{"formula": "tantalum niobium indium germanide TaNbInGe", "sg": "P3̄m1", "xc": "HSE06 hybrid DFT", "remark": "doubtful: it relaxed to a cell whose proportions differ from the given one's by over 8%", "V/N [Å3/atom]": 19.4}
{"formula": "americium disulfide", "sg": "P2₁/c", "xc": "r2SCAN meta-GGA", "E_f [eV per atom]": -1.68}
{"formula": "silver indium fluoride Ag₃InF₆", "sg": "R3̄c", "xc": "r2SCAN meta-GGA", "effective mass of electrons in the (001) plane [m_e]": 0.46, "effective mass of electrons along the crystallographic c axis [m_e]": 0.50}
{"formula": "lanthanum palladium silicide La₂Pd₅Si₂", "sg": "P4/mmm", "xc": "r2SCAN meta-GGA", "compression modulus [GPa]": 120}
{"formula": "CsNa5Hg3", "sg": "Cmcm", "xc": "r2SCAN meta-GGA", "E_f [eV per atom]": -0.15}
{"formula": "NiPt2Zn4", "sg": "R-3m", "xc": "r2SCAN meta-GGA", "ħω_p [eV]": 6.02, "Fermi-surface rms average of v_F [×10⁵ m/s]": 7.53, "product of electrical resistivity ρ and carrier mean free path λ [×10⁻¹⁶ Ω m²]": 10.5, "plasma frequency along the direction where it is lowest [eV]": 5.48, "maximum Drude plasma frequency [eV]": 6.28, "ρ_0λ along the best axis [×10⁻¹⁶ Ω m²]": 9.60}
{"formula": "Ga2Al4O9", "sg": "P-3c1", "case": "interstitial Cu", "xc": "r²SCAN, against HSE06's band edges", "donor ionisation energy (E_C − E_D) [eV]": 1.34, "depth ΔE of the deepest defect level from the closer of E_c and E_v [eV]": 2.75}
{"formula": "silver zinc bromide AgZnBr₃", "sg": "C2/m", "xc": "r²SCAN+rVV10", "electric field gradient V_zz at Ag [×10²¹ V/m²]": 7.02, "silver electric field gradient (EFG) asymmetry parameter": 0.10, "electric field gradient V_zz at Zn [×10²¹ V/m²]": -1.22, "zinc electric field gradient (EFG) asymmetry parameter": 0.97, "size of the Zn NMR quadrupolar coupling C_Q [MHz]": 3.61, "highest pure quadrupole resonance frequency of zinc [MHz]": 0.959}
{"formula": "TiPtZnIn intermetallic", "sg": "F4̄3m", "xc": "r2SCAN meta-GGA", "V/N [Å3/atom]": 16.5}
{"formula": "Cu₂HgPbSSe₃", "sg": "Cm", "case": "constrained to the Cu₂HgGeSSe₃ lattice", "xc": "r2SCAN meta-GGA", "lowest optical-branch frequency at the BZ center (negative for an imaginary mode) [cm^-1]": 18.56}
{"formula": "CsCoFe2Cl8", "sg": "P-1", "xc": "r²SCAN+U+rVV10", "⟨V_Bader⟩(Cs) [Å3]": 38.1, "⟨V_Bader⟩(Co) [Å3]": 10.5, "⟨V_Bader⟩(Fe) [Å3]": 12.2, "⟨V_Bader⟩(Cl) [Å3]": 30.5}
{"formula": "lanthanum yttrium oxide LaY₃O₆", "sg": "C2", "case": "hydrogen interstitial (Hᵢ), at the chemical potential limit most favorable to the defect", "xc": "r²SCAN with HSE06 band edges", "remark": "further charges may be stable", "defect formation energy of the +1 charge state for E_F at the valence band edge [eV]": -1.96, "defect formation energy of the -1 charge state for E_F at the valence band edge [eV]": 4.38}
{"formula": "Ag4Zn", "sg": "Pnma", "xc": "r2SCAN meta-GGA", "V/N [Å3/atom]": 16.6}
{"formula": "rubidium uranium bromide Rb₂UBr₆", "sg": "Fm3̄m", "case": "+3% biaxial strain parallel to (001)", "xc": "GGA-PBEsol", "D_calc [g/cm3]": 4.505, "avg. NN distance r_NN [Å]": 2.987, "minimum distance from Rb to its nearest neighbors [Å]": 3.832, "d_max from Rb to its first coordination shell [Å]": 3.952, "(001) out-of-plane strain [%]": -3.299}
{"formula": "Pd₂Si(101̄0) on GdTaO₄(111̄)", "xc": "r²SCAN+rVV10", "shortest interfacial contact distance [Å]": 1.71, "interfacial dipole shift [eV]": 0.74}
{"formula": "CsHICl", "sg": "Pm", "xc": "r²SCAN+rVV10", "average Bader charge of Cs [e]": 0.85, "average Bader charge of H [e]": 0.33, "average Bader charge of I [e]": -0.66, "average Bader charge of Cl [e]": -0.52}